Computed values

Compound; Symmetry; System; Functional; Remark; Result
BaPb₃O₄; I4mm; -; PBEsol; doubtful: it relaxed to a cell whose proportions differ from the given one's by over 8%; "lowest q = 0 optical phonon frequency ν_opt (minus sign if imaginary) 57.41 1/cm; mean clamped-ion dielectric constant 6.209; static refractive index n(0) averaged over directions 2.492; birefringence n_∥ − n_⊥ relative to the optic axis -0.202"
PdFeOTe; P4/nmm; -1% uniaxial strain along [110]; r2SCAN; doubtful: it relaxed to a cell whose proportions differ from the given one's by over 8%; lowest q = 0 optical phonon frequency ν_opt (minus sign if imaginary) 39.48 1/cm
CrRh₄; I4/m; +1% uniaxial strain along [100]; r2SCAN; -; lowest q = 0 optical phonon frequency ν_opt (minus sign if imaginary) 160.7 1/cm
ordered In₀.₂₅Al₀.₇₅Sb; P3m1; -; rev-vdW-DF2; -; lowest q = 0 optical phonon frequency ν_opt (minus sign if imaginary) 35.73 1/cm
Ti2GaB6; R-3m; -; PET-OMat-S (machine-learned potential); -; lowest q = 0 optical phonon frequency ν_opt (minus sign if imaginary) 142.7 1/cm
Cd₂Fe₃Si; R3̄m; +2.4% biaxial strain in the (0001) plane; SevenNet-0 (machine-learned potential); -; lowest q = 0 optical phonon frequency ν_opt (minus sign if imaginary) 77.93 1/cm
L12 TiPd₃; Pm3̄m; +2% biaxial strain in the (001) plane, other dimensions held; HSE06; -; lowest q = 0 optical phonon frequency ν_opt (minus sign if imaginary) 94.06 1/cm
Cs₂Mg₃Zr₂S₈; P1̄; -; PBEsol; -; "lowest q = 0 optical phonon frequency ν_opt (minus sign if imaginary) -26.98 1/cm; mean clamped-ion dielectric constant 5.329; static refractive index n(0) averaged over directions 2.308"